Computed values

crystal; symmetry; theory; result
LaCu₂SnSb; P4/nmm, #129; DFT (r2SCAN); "cell volume V 215.1 Å³; number of atoms in the cell 10"
ErHfN₂; R3̄m, #166; DFT (r2SCAN); "volume of the unit cell (hexagonal axes) 150.8 Å³; number of formula units Z 3"
VS₂; P3̄m1, #164; r²SCAN+rVV10; "unit cell volume 51.26 Å³; number of formula units Z 1"
Sn₅GeSi₅C; Cm, #8; PET-OMat-S (machine-learned potential); "conventional cell volume 591.3 Å³; number of formula units Z 2; volume per atom 24.64 Å³"
Ge₅O₃(BO₃)₂Te₄; C2, #5; DFT (PBE); "cell volume 1462 Å³; number of atoms in the cell 40"
CdYAuGa; F4̄3m, #216; DFT (r2SCAN); "cell volume (Z = 4) 328.0 Å³; volume per atom 20.50 Å³"
TbYIn₂Al₄; P4/mmm, #123; DFT (r2SCAN); "unit-cell volume (Z = 1) 166.5 Å³; volume per atom 20.81 Å³"
PbZnO₂; P4/nmm, #129; rev-vdW-DF2; conventional cell volume (8 atoms) 145.1 Å³